Simulation summary

formula; symmetry; theory; result
Mn2Dy5O12; C2/m, #12; r2SCAN+U; "distance to the convex hull 6 meV per atom; DOS at the Fermi level 0.37 per eV per atom; γ_band 16.7 mJ/(mol K²); calculated density 7.75 g/cc; total magnetization excluding 4f moments 5 μB per formula unit"
Ag2Sr2SbP; P-6m2, #187; r2SCAN+rVV10; "distance to the convex hull 41 meV per atom; atomisation energy per atom 3.60 eV atom⁻¹; DOS at the Fermi level 0.004 per eV per atom; γ_band 0.054 mJ/(mol K²); calculated density 5.88 g/cc; DFT+SOC formation energy -0.840 eV atom⁻¹"
BiIn2CoLa; P4/mmm, #123; r2SCAN+rVV10; "distance to the convex hull 152 meV per atom; atomisation energy per atom 3.79 eV atom⁻¹; DOS at the Fermi level 0.68 per eV per atom; γ_band 8.05 mJ/(mol K²); calculated density 8.38 g/cc; DFT+SOC formation energy -0.395 eV atom⁻¹"
Os4UB4; I4_1/acd, #142; r²SCAN; "distance to the convex hull 49 meV per atom; atomisation energy per atom 7.30 eV atom⁻¹; DOS at the Fermi level 0.14 per eV per atom; γ_band 3.06 mJ/(mol K²); calculated density 16.16 g/cc; DFT+SOC formation energy -0.322 eV atom⁻¹"
SnAu4Mg2; C2/m, #12; r²SCAN; "distance to the convex hull 75 meV per atom; atomisation energy per atom 3.27 eV atom⁻¹; DOS at the Fermi level 0.26 per eV per atom; γ_band 4.34 mJ/(mol K²); calculated density 12.26 g/cc; DFT+SOC formation energy -0.360 eV atom⁻¹"
GaY2Se; Cmcm, #63; r²SCAN; "distance to the convex hull 0.0 meV per atom; atomisation energy per atom 4.84 eV atom⁻¹; DOS at the Fermi level 0.39 per eV per atom; γ_band 3.64 mJ/(mol K²); calculated density 5.68 g/cc"
In2USe3; C2/m; r2SCAN+rVV10; "distance to the convex hull 110 meV per atom; atomisation energy per atom 4.14 eV atom⁻¹; DOS at the Fermi level 0.23 per eV per atom; γ_band 3.18 mJ/(mol K²); calculated density 6.71 g/cc; DFT+SOC formation energy -0.902 eV atom⁻¹"
Au4Ag; I4/m, #87; r²SCAN; "distance to the convex hull 4 meV per atom; atomisation energy per atom 3.36 eV atom⁻¹; DOS at the Fermi level 0.26 per eV per atom; γ_band 3.05 mJ/(mol K²); calculated density 17.02 g/cc; DFT+SOC formation energy -0.042 eV atom⁻¹"
Pd2Ni2TiZrHfAs4; Pm, #6; r²SCAN; "distance to the convex hull 9 meV per atom; atomisation energy per atom 4.99 eV atom⁻¹; DOS at the Fermi level 0.13 per eV per atom; γ_band 3.3 mJ/(mol K²); calculated density 8.67 g/cc; DFT+SOC formation energy -0.832 eV atom⁻¹"
Sc5Cu2; C2/c; r²SCAN; "distance to the convex hull 42 meV per atom; atomisation energy per atom 4.12 eV atom⁻¹; DOS at the Fermi level 0.84 per eV per atom; γ_band 13.79 mJ/(mol K²); calculated density 4.04 g/cc"
V6GaGe; Pm-3; r²SCAN; "distance to the convex hull 25 meV per atom; atomisation energy per atom 4.65 eV atom⁻¹; DOS at the Fermi level 1.18 per eV per atom; γ_band 22.24 mJ/(mol K²); calculated density 6.86 g/cc"
AgNi2Ba2; Immm, #71; r²SCAN; "distance to the convex hull 166 meV per atom; atomisation energy per atom 3.20 eV atom⁻¹; DOS at the Fermi level 0.47 per eV per atom; γ_band 5.60 mJ/(mol K²); calculated density 6.69 g/cc"
BiZnMg14; P-6m2, #187; r²SCAN; "distance to the convex hull 56 meV per atom; atomisation energy per atom 1.74 eV atom⁻¹; DOS at the Fermi level 0.36 per eV per atom; γ_band 13.6 mJ/(mol K²); calculated density 2.86 g/cc; DFT+SOC formation energy -0.004 eV atom⁻¹"
Pd5CaSrGe2; P4/mmm, #123; r²SCAN; "distance to the convex hull 90 meV per atom; atomisation energy per atom 4.22 eV atom⁻¹; DOS at the Fermi level 0.45 per eV per atom; γ_band 9.63 mJ/(mol K²); calculated density 7.92 g/cc"
RhMnSi; Ima2, #46; r²SCAN; "distance to the convex hull 0.0 meV per atom; atomisation energy per atom 5.17 eV atom⁻¹; DOS at the Fermi level 0.29 per eV per atom; γ_band 2.07 mJ/(mol K²); calculated density 7.49 g/cc"
Ag5PtMg6; Cmmm, #65; r²SCAN; "distance to the convex hull 3 meV per atom; atomisation energy per atom 2.86 eV atom⁻¹; DOS at the Fermi level 0.30 per eV per atom; γ_band 8.4 mJ/(mol K²); calculated density 6.94 g/cc; DFT+SOC formation energy -0.326 eV atom⁻¹"
AuHf3CN; P-3m1, #164; r²SCAN; "distance to the convex hull 85 meV per atom; atomisation energy per atom 6.97 eV atom⁻¹; DOS at the Fermi level 0.28 per eV per atom; γ_band 3.96 mJ/(mol K²); calculated density 14.22 g/cc; DFT+SOC formation energy -1.165 eV atom⁻¹"
FeZn2; Cmcm; r²SCAN; "distance to the convex hull 8 meV per atom; atomisation energy per atom 2.56 eV atom⁻¹; DOS at the Fermi level 0.31 per eV per atom; γ_band 2.16 mJ/(mol K²); calculated density 7.91 g/cc"
Pd15Zn4Bi; P4/mmm; r²SCAN; "distance to the convex hull 46 meV per atom; atomisation energy per atom 3.79 eV atom⁻¹; DOS at the Fermi level 0.85 per eV per atom; γ_band 40.0 mJ/(mol K²); calculated density 11.39 g/cc; DFT+SOC formation energy -0.290 eV atom⁻¹"
AuPt8Ni2; C2/m, #12; r²SCAN; "distance to the convex hull 36 meV per atom; atomisation energy per atom 5.33 eV atom⁻¹; DOS at the Fermi level 0.83 per eV per atom; γ_band 21.4 mJ/(mol K²); calculated density 19.1 g/cc; DFT+SOC formation energy -0.033 eV atom⁻¹"
Zn2Ni4Y2La; C2/m, #12; r²SCAN; "distance to the convex hull 0.0 meV per atom; atomisation energy per atom 4.15 eV atom⁻¹; DOS at the Fermi level 0.65 per eV per atom; γ_band 13.77 mJ/(mol K²); calculated density 6.96 g/cc"
Cr2Mo2Ti; Cmcm, #63; r²SCAN; "distance to the convex hull 171 meV per atom; atomisation energy per atom 4.50 eV atom⁻¹; DOS at the Fermi level 0.71 per eV per atom; γ_band 8.35 mJ/(mol K²); calculated density 8.07 g/cc"
BaAg2InSe4; I-42m; r2SCAN+rVV10; "distance to the convex hull 20 meV per atom; atomisation energy per atom 3.64 eV atom⁻¹; DOS at the Fermi level 0.41 per eV per atom; γ_band 7.68 mJ/(mol K²); calculated density 6.08 g/cc"
Ac4Si2Cl3; P-3m1, #164; r2SCAN+rVV10; "distance to the convex hull 27 meV per atom; atomisation energy per atom 4.88 eV atom⁻¹; DOS at the Fermi level 0.26 per eV per atom; γ_band 5.58 mJ/(mol K²); calculated density 6.07 g/cc; DFT+SOC formation energy -1.654 eV atom⁻¹"